DFT results

When Y5RuPt2 [Pbam, #55] is calculated with r²SCAN, the ΔE_hull is 13 meV per atom, the cohesive energy (E_coh) is 5.61 eV per atom, the DOS at E_F is 0.58 per eV per atom, the bare electronic specific heat coefficient γ is 10.96 mJ/(mol K²), the density ρ is 7.96 g/cc and the energy of formation including the spin-orbit interaction is -0.812 eV per atom.
We ran r²SCAN on Ca2Ir4InSn3 [P-4m2, #115] and found that its ΔE_hull is 36 meV per atom, its cohesive energy (E_coh) is 4.97 eV per atom, its DOS at E_F is 0.42 per eV per atom, its bare electronic specific heat coefficient γ is 9.8 mJ/(mol K²), its density ρ is 10.25 g/cc and its energy of formation including the spin-orbit interaction is -0.464 eV per atom.
We ran r²SCAN on LaNiRhGe2 [P4/nmm, #129] and found that its ΔE_hull is 0.0 meV per atom, its cohesive energy (E_coh) is 5.22 eV per atom, its DOS at E_F is 0.38 per eV per atom, its bare electronic specific heat coefficient γ is 4.45 mJ/(mol K²) and its density ρ is 8.38 g/cc.
When VMn3Ni12 [P4/mmm, #123] is calculated with r²SCAN, the ΔE_hull is 6 meV per atom, the cohesive energy (E_coh) is 4.59 eV per atom, the DOS at E_F is 0.55 per eV per atom, the bare electronic specific heat coefficient γ is 20.8 mJ/(mol K²) and the density ρ is 8.60 g/cc.
We ran r²SCAN on Sr8Mg2Au [C2/m] and found that its ΔE_hull is 64 meV per atom, its cohesive energy (E_coh) is 2.06 eV per atom, its DOS at E_F is 0.99 per eV per atom, its bare electronic specific heat coefficient γ is 25.6 mJ/(mol K²), its density ρ is 3.33 g/cc and its energy of formation including the spin-orbit interaction is -0.132 eV per atom.
We ran r²SCAN on La2Pd4AlSn3 [P-4m2, #115] and found that its ΔE_hull is 35 meV per atom, its cohesive energy (E_coh) is 4.64 eV per atom, its DOS at E_F is 0.58 per eV per atom, its bare electronic specific heat coefficient γ is 13.6 mJ/(mol K²), its density ρ is 8.20 g/cc and its energy of formation including the spin-orbit interaction is -0.874 eV per atom.
When Ba3In2SnBi6 [P-3m1, #164] is calculated with r2SCAN+rVV10, the ΔE_hull is 118 meV per atom, the cohesive energy (E_coh) is 3.07 eV per atom, the DOS at E_F is 0.42 per eV per atom, the bare electronic specific heat coefficient γ is 11.8 mJ/(mol K²), the density ρ is 7.63 g/cc and the energy of formation including the spin-orbit interaction is -0.516 eV per atom.
We ran r²SCAN on Sc6Ru2Bi [Immm, #71] and found that its ΔE_hull is 79 meV per atom, its cohesive energy (E_coh) is 4.82 eV per atom, its DOS at E_F is 0.90 per eV per atom, its bare electronic specific heat coefficient γ is 19.17 mJ/(mol K²), its density ρ is 5.76 g/cc and its energy of formation including the spin-orbit interaction is -0.465 eV per atom.